cubic SrGd2O4 (No. 227) was studied in r²SCAN and HSE06, where its ε_inf equals 3.42, its ionic permittivity equals 11.5, its n equals 1.85, its birefringence equals 0.000, its sub-bandgap reflectance equals 0.089 and its electronic polarizability equals 13.0 Å³ per formula unit.

Within r²SCAN+U and HSE06, orthorhombic Sr4CrTaO8 (No. 65) is found to have an ε_inf of 3.95, an ionic permittivity of 14.1, a n of 1.99, a birefringence of 0.013, a sub-bandgap reflectance of 0.109 and an electronic polarizability of 23.0 Å³ per formula unit.

Within r²SCAN+U and HSE06, NaCoZr2F11 (C2/m) (remark: has imaginary modes) is found to have an ε_inf of 2.15, a n of 1.47, a birefringence of 0.012, a sub-bandgap reflectance of 0.036, an electronic polarizability of 14.2 Å³ per formula unit and an ωLO,max of 679 cm⁻¹.

Within r²SCAN and r²SCAN+rVV10, monoclinic Cs2GeSe3 (No. 12) is found to have an ε_inf of 3.97, an ionic permittivity of 3.37, a n of 1.99, a birefringence of 0.184, a sub-bandgap reflectance of 0.110 and an electronic polarizability of 26.3 Å³ per formula unit.

Within r²SCAN+U and HSE06, BaFe2O(BO3)2 (R32) is found to have an ε_inf of 2.88, an ionic permittivity of 4.02, a n of 1.70, a birefringence of 0.060, a sub-bandgap reflectance of 0.067 and an electronic polarizability of 17.9 Å³ per formula unit.

hexagonal Y2O2(CN2) (yttrium oxide carbodiimide) (No. 194) was studied in DFT-r2SCAN, where its ε_inf equals 3.80, its ionic permittivity equals 7.13, its n equals 1.95, its birefringence equals 0.285, its sub-bandgap reflectance equals 0.103 and its electronic polarizability equals 11.2 Å³ per formula unit.

Within DFT-r2SCAN, cubic GaAl3N4 (No. 215) is found to have an ε_inf of 4.53, an ionic permittivity of 3.89, a n of 2.13, a birefringence of 0.000, a sub-bandgap reflectance of 0.130 and an electronic polarizability of 11.0 Å³ per formula unit.

CaLaCrTaO6 (Pc) was studied in DFT-HSE06, where its ε_inf equals 4.39, its n equals 2.10, its birefringence equals 0.027, its sub-bandgap reflectance equals 0.125 and its electronic polarizability equals 16.3 Å³ per formula unit.